Compound & Space group & System & Method & Surface electron affinity [eV] \\
\hline
ordered BiSbS$_{1.5}$Te$_{1.5}$ & P2/m & two-dimensional (2D) nanosheet, 1 monolayer & HISS & 4.86 \\